r2SCAN run on monoclinic Ca-Ga-Al compound Ca8GaAl2 (space group C2/m) finished: on-site magnetic moment m_Ga = -0.10 μB, on-site magnetic moment m_Al = -0.03 μB
r2SCAN run on orthorhombic Ti-Ta-Sn compound Ti3TaSn2 (space group Cmmm) finished: on-site magnetic moment m_Ta = -0.05 μB
r2SCAN run on tetragonal Sc-Hf-Zn-Ga compound ScHfZnGa (space group P4mm) finished: on-site magnetic moment m_Sc = 0.08 μB
r2SCAN+U run on monoclinic Sr2LaCoMnO7 (space group Cm) finished: on-site magnetic moment m_Co = 1.90 μB, on-site magnetic moment m_Mn = 2.79 μB
r2SCAN+U+rVV10 run on CoFeCl4 (space group P-42c) finished: on-site magnetic moment m_Co = -2.58 μB, on-site magnetic moment m_Fe = 3.49 μB
r2SCAN run on tetragonal calcium technetium fluoride (CaTc2F11) (space group I4/mcm) finished: on-site magnetic moment m_Tc = 1.30 μB
r2SCAN run on Fe2Rh5Pt (space group I4/mmm) finished: on-site magnetic moment m_Fe = 3.40 μB, on-site magnetic moment m_Pt = 0.18 μB
r2SCAN run on FePt4Au (space group P4/mmm) finished: on-site magnetic moment m_Fe = 3.37 μB
r2SCAN run on Zr2VPt9 (space group P4/mmm) finished: on-site magnetic moment m_V = 1.78 μB
r2SCAN run on monoclinic zinc rhodium fluoride (Zn2RhF8) (space group C2/m) finished: on-site magnetic moment m_Rh = 0.56 μB
r2SCAN run on tetragonal lithium uranium plutonium nitride (Li2UPuN4) (space group I-4m2) finished: on-site magnetic moment m_U = 0.13 μB, on-site magnetic moment m_Pu = 3.48 μB
r2SCAN+rVV10 run on Sr2US4 (space group Pbam) finished: on-site magnetic moment m_U = 1.90 μB
r2SCAN+U+rVV10 run on monoclinic cesium strontium vanadium iodide (CsSrVI6) (space group C2) finished: on-site magnetic moment m_V = 2.01 μB
r2SCAN+U+rVV10 run on orthorhombic sodium manganese iodide (Na5MnI8) (space group Cmmm) finished: on-site magnetic moment m_Mn = 4.34 μB
r2SCAN run on tetragonal Sc-Co-Zn compound Sc5CoZn4 (space group P4/mmm) finished: on-site magnetic moment m_Co = 1.43 μB
r2SCAN run on tetragonal zirconium manganese germanide (ZrMnGe) (space group P4/nmm) finished: on-site magnetic moment m_Zr = -0.09 μB, on-site magnetic moment m_Mn = 3.66 μB, on-site magnetic moment m_Ge = -0.05 μB
r2SCAN+U run on cubic barium nickel uranium oxide (Ba2NiUO6) (space group Fm-3m) finished: on-site magnetic moment m_Ni = 1.69 μB, on-site magnetic moment m_U = 0.12 μB
r2SCAN run on monoclinic potassium lithium platinum oxide (K2LiPt2O6) (space group C2/m) finished: on-site magnetic moment m_Pt = 0.16 μB
r2SCAN+rVV10 run on CaYSb (space group I4/mmm) finished: on-site magnetic moment m_Ca = 0.07 μB, on-site magnetic moment m_Y = 0.18 μB
r2SCAN run on rhombohedral Sc-Fe-Ru compound Sc2Fe3Ru (space group R-3m) finished: on-site magnetic moment m_Sc = -0.60 μB, on-site magnetic moment m_Fe = 2.65 μB, on-site magnetic moment m_Ru = 0.69 μB
r2SCAN+U run on trigonal strontium nickel iridium oxide (Sr3NiIr2O9) (space group P-3m1) finished: on-site magnetic moment m_Ni = 1.71 μB, on-site magnetic moment m_Ir = 0.86 μB
r2SCAN run on trigonal barium neptunium titanium oxide (BaNpTiO6) (space group P-31c) finished: on-site magnetic moment m_Np = 1.01 μB, on-site magnetic moment m_O = -0.04 μB
r2SCAN+rVV10 run on triclinic C20H26MnN4O12S2 (space group P-1) finished: on-site magnetic moment m_Mn = 4.22 μB
r2SCAN run on rhombohedral Pd-Pt-Au compound Pd2PtAu (space group R-3m) finished: on-site magnetic moment m_Pd = 0.30 μB, on-site magnetic moment m_Pt = 0.40 μB
r2SCAN+U run on CuCr3(PO4)4 (space group Pm) finished: on-site magnetic moment m_Cu = 0.73 μB
r2SCAN+U run on tetragonal Pu4Cl5F4 (space group I4/m) finished: on-site magnetic moment m_Pu = 5.01 μB
r2SCAN run on monoclinic sodium cadmium rhodium oxide (Na2CdRh2O6) (space group C2/m) finished: on-site magnetic moment m_Rh = 0.49 μB
r2SCAN+rVV10 run on hexagonal vanadium indium antimonide (V3InSb5) (space group P6/mmm) finished: on-site magnetic moment m_In = 0.04 μB
r2SCAN+rVV10 run on monoclinic rubidium scandium neptunium telluride (Rb3ScNp2Te6) (space group C2/m) finished: on-site magnetic moment m_Sc = 0.03 μB, on-site magnetic moment m_Np = 3.85 μB
r2SCAN run on hexagonal Cr-Co compound CrCo7 (space group P-6m2) finished: on-site magnetic moment m_Cr = -2.82 μB
r2SCAN run on rhombohedral Ca-Co-Ni-Ga compound CaCoNi2Ga4 (space group R-3m) finished: on-site magnetic moment m_Co = 1.06 μB, on-site magnetic moment m_Ni = 0.12 μB
r2SCAN+U run on monoclinic lead cobalt plutonium oxide (Pb2CoPuO6) (space group C2/m) finished: on-site magnetic moment m_Co = 2.54 μB, on-site magnetic moment m_Pu = 2.17 μB